First-principles data

Within r²SCAN + SOC, VCoP (Pnma) is found to have an orbital moment μL of Co for b-axis magnetisation of 0.005 μB and an orbital contribution to the Co magnetic moment with spins oriented along the c axis of 0.006 μB. RbMnP (P4/nmm) was studied in r²SCAN+rVV10, where its average QTAIM charge of Rb equals 0.71 e, its average QTAIM charge of Mn equals 0.86 e and its average QTAIM charge of P equals -1.57 e. MgAl2SiN4 (Pmn21) was studied in HSE06, on the structure from r²SCAN, where its ion-clamped dielectric constant from the HSE06 hybrid functional equals 4.08. Ca6Tl2O (Fm-3m) was studied in DFT-r2SCAN, where its volume per atom equals 27.2 Å³ per atom. Mn2MoGa (P4/mmm) was studied in DFT-r2SCAN, where its electric field gradient (EFG) Vzz at manganese nuclei equals -1.66 ×10²¹ V/m², its EFG asymmetry parameter η at the Mn site equals 0.00, its magnitude of e²qQ/h at the Mn site equals 13.2 MHz, its highest NQR transition frequency for Mn equals 3.96 MHz, its electric field gradient (EFG) Vzz at molybdenum nuclei equals 5.70 ×10²¹ V/m² and its EFG asymmetry parameter η at the Mo site equals 0.00. Ce2Ir7 (R-3m) was studied in DFT-r2SCAN, where its Ce 5d projected DOS at the Fermi level (states/eV per Ce atom) equals 0.32, its Ce 4f projected DOS at the Fermi level (states/eV per Ce atom) equals 1.03 and its Ir 5d projected DOS at the Fermi level (states/eV per Ir atom) equals 0.69. Within optPBE-vdW, Mn4OsGa (C2/m) (remark: doubtful) is found to have a density of states within about 0.2 eV of the Fermi energy of 0.914 states/eV per atom, a DOS spin polarization near EF of 7.35 % and a maximum local spin moment of 2.288 μB. Within r²SCAN+rVV10, GeP (R-3m) (at 600 K) is found to have a median mean free path of heat carriers of 69 nm, a κ-weighted median phonon speed of 2.8 km/s and a median phonon lifetime (heat-carrying modes) of 23 ps. Within r²SCAN+rVV10, ordered YTe0.75Se0.25 (Cmmm) is found to have a bulk resistivity times mean free path along the axis where the product is largest of 40.4 ×10⁻¹⁶ Ω m². ZnSnVF6 (P-31c) was studied in r²SCAN + SOC, where its magnetocrystalline anisotropy energy equals 0.010 meV per magnetic atom and its spin magnetisation equals 0.27 T. Within DFT-r2SCAN, Fe12CoNi3 (Pm-3m) is found to have a total magnetic moment per atom of 2.37 Bohr magnetons per atom. C10H8Br2Cl2P2Pt (P-1) was studied in HSE06+D3(BJ), where its ΔHf equals -0.08 eV/atom.